## CaLa<sub>2</sub>Cu<sub>9</sub> [R-3m]
DFT-r2SCAN results
reflectance (450 nm): 57 %
reflectance (550 nm): 63 %
reflectance (633 nm): 68 %
reflectance (650 nm): 69 %

## HfPd8Sb2 [Immm]
DFT-r2SCAN results
reflectance (450 nm): 52 %
reflectance (550 nm): 52 %
reflectance (633 nm): 56 %
reflectance (650 nm): 56 %

## Hf6Rh7Ga16 [Fm-3m]
DFT-r2SCAN results
reflectance (450 nm): 50 %
reflectance (550 nm): 53 %
reflectance (633 nm): 49 %
reflectance (650 nm): 48 %

## MgNi<sub>3</sub>Rh<sub>3</sub>P<sub>4</sub> [P-6m2]
DFT-r2SCAN results
reflectance (450 nm): 46 %
reflectance (550 nm): 48 %
reflectance (633 nm): 47 %
reflectance (650 nm): 48 %

## Pu<sub>2</sub>BrF<sub>4</sub> [R-3m]
r²SCAN+U results
reflectance (450 nm): 12 %
reflectance (550 nm): 11 %
reflectance (633 nm): 11 %
reflectance (650 nm): 11 %

## Zr<sub>3</sub>As<sub>2</sub>P [P-3m1]
DFT-r2SCAN results
reflectance (450 nm): 44 %
reflectance (550 nm): 40 %
reflectance (633 nm): 39 %
reflectance (650 nm): 39 %

## Au4Bi [Imma]
DFT-r2SCAN results
reflectance (450 nm): 61 %
reflectance (550 nm): 63 %
reflectance (633 nm): 65 %
reflectance (650 nm): 65 %

## Nb<sub>4</sub>CoGe [P4/mcc]
DFT-r2SCAN results
reflectance (450 nm): 55 %
reflectance (550 nm): 57 %
reflectance (633 nm): 59 %
reflectance (650 nm): 59 %

## Mo<sub>2</sub>Rh<sub>2</sub>Pt [C2/c]
DFT-r2SCAN results
reflectance (450 nm): 65 %
reflectance (550 nm): 65 %
reflectance (633 nm): 65 %
reflectance (650 nm): 65 %

## Ag4Te [I4/m]
DFT-r2SCAN results
reflectance (450 nm): 54 %
reflectance (550 nm): 55 %
reflectance (633 nm): 50 %
reflectance (650 nm): 49 %

## Ta<sub>2</sub>V<sub>3</sub>Co [R-3m]
DFT-r2SCAN results
reflectance (450 nm): 59 %
reflectance (550 nm): 62 %
reflectance (633 nm): 63 %
reflectance (650 nm): 63 %

## Th<sub>2</sub>Zn [I4/mcm]
DFT-r2SCAN results
reflectance (450 nm): 76 %
reflectance (550 nm): 76 %
reflectance (633 nm): 77 %
reflectance (650 nm): 77 %

## Yb<sub>2</sub>Cu<sub>2</sub>Al [Immm]
DFT-r2SCAN results
reflectance (450 nm): 67 %
reflectance (550 nm): 71 %
reflectance (633 nm): 71 %
reflectance (650 nm): 71 %

## BaIn [Pmma]
DFT-r2SCAN results
reflectance (450 nm): 56 %
reflectance (550 nm): 54 %
reflectance (633 nm): 51 %
reflectance (650 nm): 50 %

## Au<sub>14</sub>ZnGa [Cmmm]
DFT-r2SCAN results
reflectance (450 nm): 47 %
reflectance (550 nm): 60 %
reflectance (633 nm): 82 %
reflectance (650 nm): 84 %

## Ni3AuAl2 [P4/mmm]
DFT-r2SCAN results
reflectance (450 nm): 48 %
reflectance (550 nm): 55 %
reflectance (633 nm): 59 %
reflectance (650 nm): 60 %

## Ti<sub>5</sub>Sn<sub>3</sub>O [P6<sub>3</sub>/mcm]
DFT-r2SCAN results
reflectance (450 nm): 46 %
reflectance (550 nm): 48 %
reflectance (633 nm): 52 %
reflectance (650 nm): 51 %

## Au2Bi2Sb [R-3m]
r²SCAN+rVV10 results
reflectance (450 nm): 87 %
reflectance (550 nm): 87 %
reflectance (633 nm): 86 %
reflectance (650 nm): 86 %

## ScZnInGa [Pmmm]
DFT-r2SCAN results
reflectance (450 nm): 65 %
reflectance (550 nm): 68 %
reflectance (633 nm): 68 %
reflectance (650 nm): 68 %

## Mg<sub>2</sub>Rh<sub>3</sub>P [R-3m]
DFT-r2SCAN results
reflectance (450 nm): 58 %
reflectance (550 nm): 63 %
reflectance (633 nm): 58 %
reflectance (650 nm): 58 %

## Y<sub>4</sub>PtSe<sub>3</sub> [I4/mmm]
DFT-r2SCAN results
reflectance (450 nm): 27 %
reflectance (550 nm): 28 %
reflectance (633 nm): 33 %
reflectance (650 nm): 34 %

## YRh<sub>7</sub> [Fm-3m]
DFT-r2SCAN results
reflectance (450 nm): 70 %
reflectance (550 nm): 76 %
reflectance (633 nm): 79 %
reflectance (650 nm): 79 %

## NaTl<sub>2</sub> [I4/mmm]
DFT-r2SCAN results
reflectance (450 nm): 77 %
reflectance (550 nm): 68 %
reflectance (633 nm): 66 %
reflectance (650 nm): 63 %

## Ti<sub>2</sub>V<sub>3</sub>Ni [R-3m]
DFT-r2SCAN results
reflectance (450 nm): 54 %
reflectance (550 nm): 60 %
reflectance (633 nm): 63 %
reflectance (650 nm): 63 %